Computed values

CuCo3Sn2S8 (space group Imm2)
functional: r2SCAN
computed band-gap energy (incl. SOC): 0.00 eV

ε-NTa (space group P6̄2m, hexagonal), Zn incorporated on the Ta sublattice (Zn_Ta) (6-fold site), 1 out of 18
functional: r2SCAN
density of states within about 0.4 eV of the Fermi energy: 0.152 states/eV per atom

2H-Se₂W (space group P6₃/mmc, hexagonal)
functional: r²SCAN+rVV10
compression modulus: 52 GPa
lab value: bulk modulus = 72 GPa

tetragonal ZrPd₅Al₄ intermetallic (space group P4/mmm, tetragonal)
functional: r2SCAN
Im ε_inter at ħω = 3 eV: 6.3
Im ε_inter at ħω = 5 eV: 7.4

trigonal AsPRu₃ (space group P3m1, trigonal), superlattice with 1/1 periodicity
functional: LDA
formation enthalpy: -0.30 eV per atom

trigonal Cl₂GeLaY (space group P3m1, trigonal)
functional: r²SCAN+rVV10
main component Vzz of the EFG tensor at Ge: -0.77 ×10²¹ V/m²
quadrupole asymmetry parameter for germanium: 0.00
modulus of the germanium nuclear quadrupole coupling e²Qq/h: 3.66 MHz
highest NQR transition frequency for Ge: 0.609 MHz

tetragonal ZrNi₂Au intermetallic (space group I4̄m2, tetragonal)
functional: r2SCAN
electronic density of states N(EF) with SO coupling: 0.30 per eV per atom

tetragonal Y₂InAl₂ intermetallic (space group P4/mbm, tetragonal)
functional: r2SCAN
optical reflectivity R at 450 nm: 49 %
optical reflectivity R at 550 nm: 53 %
optical reflectivity R at 633 nm: 53 %
optical reflectivity R at 650 nm: 53 %

tetragonal IrLa₂O₂P₂Pd (space group P4̄m2, tetragonal)
functional: r2SCAN
remark: metallic, and in good metals electrons carry most of the heat
ratio of bulk to shear moduli (K/G): 2.64
vl: 4.41 km s⁻¹
vt: 2.21 km s⁻¹
mean sound speed: 2.48 km s⁻¹
T_Debye: 283 K
theoretical minimum κL: 0.72 W/m-K

Cd5NiO6 (space group P31m)
functional: SevenNet-l3i5 (machine-learned potential)
compression modulus: 102 GPa

Au4InGeSb2 (space group Fmmm)
functional: r2SCAN
electronic density of states N(EF) with SO coupling: 0.46 per eV per atom

ScMgNiIr (space group F-43m)
functional: r2SCAN
shortest Mg–Ni bond length: 2.71 Å
shortest Sc–Ir bond length: 2.71 Å
shortest Sc–Ni bond length: 2.71 Å

hexagonal francium manganese bromide FrMnBr₃ (space group P6₃/mmc, hexagonal), neutral Br vacancy (V_Br), 30-atom simulation cell, with respect to the elemental phases
functional: r2SCAN
remark: not the ground state
energy of formation: 3.62 eV

rhombohedral AlBiO₃
functional: r2SCAN
hole eff. mass (directional harmonic avg.): 1.976 m_e

ScTi5Rh6 (space group Cmmm)
functional: r2SCAN
bulk resistivity times mean free path along the axis where the product is largest: 27.3 ×10⁻¹⁶ Ω m²

KAgHgBr6 (space group P1)
functional: r²SCAN+rVV10
energy above hull (E_hull): 57 meV atom⁻¹
atomisation energy per atom: 2.21 eV per atom
calculated density: 4.92 g cm⁻³
ΔEf with SOC: -0.684 eV per atom

B2 CdGd
functional: r2SCAN
shortest Gd–Cd bond length: 3.25 Å

Sb4(P2Se6)3 (space group P21/c), F on Se's site, site 4e at 0.16 0.65 0.11
functional: HSE06
E(+/-) - E_VBM: 1.35 eV
E_CBM - E(+/-): 0.71 eV

TiSi₂(001) (Fddd) grown on cubic Li₃Sb(111)
functional: r²SCAN+rVV10
minimum interfacial distance: 2.38 Å
interfacial dipole energy: 1.37 eV

monoclinic strontium vanadium fluoride Sr₂VF₇ (space group P2₁/c, monoclinic)
functional: r²SCAN+U
energy above hull (E_hull): 0.0 meV atom⁻¹
calculated density: 4.51 g cm⁻³

zinc-blende Si₀.₅Ge₀.₅, Sn–B complex (Sn_Ge–B_Ge), long-range-ordered alloy
functional: HSE06
remark: B_Ge–Sn_Ge(-1) can rearrange into a lower defect; Sn_Ge(0) can rearrange into a lower defect
association energy (positive = bound) for Fermi level at the valence band maximum: 0.06 eV
association energy (positive = bound) for Fermi level in the middle of the gap: 0.06 eV
association energy (positive = bound) for Fermi level at the conduction band minimum: 0.06 eV
association energy (positive = bound) for neutral defects: 0.06 eV

rhombohedral IrPt intermetallic (space group R3̄m, rhombohedral)
functional: r2SCAN
unscreened free-carrier plasma energy ħω_p: 7.95 eV
minimum Drude plasma frequency over polarization directions: 7.06 eV
LSPR quality factor −ε′/ε″ (λ = 633 nm): 0.95
fraction of incident sunlight absorbed by an opaque specimen: 19 %
luminous transmittance T_lum for a 10 nm thin film: 13 %
spectral width of the hyperbolic regime: 0.00 eV

Ca2Rh5B2Sb (space group P4/mbm)
functional: r2SCAN
optical reflectivity R at 450 nm: 44 %
optical reflectivity R at 550 nm: 51 %
optical reflectivity R at 633 nm: 48 %
optical reflectivity R at 650 nm: 47 %

tetragonal ordered Hf₀.₂₅Zr₀.₇₅O₂ (space group I4̄2m, tetragonal), Hf self-interstitial (Hfᵢ)
functional: HSE06
remark: further charges may be stable
zero-phonon energy for hole capture at a centre of charge +3: 3.86 eV
average phonon energy ⟨ħω⟩ for hole trapping at a defect of charge +3: 61 meV